Computed values

Task: estimate the DFT (r2SCAN) result for SiGe (P4322, #95).
Answer: calculated smallest direct gap 0.627 eV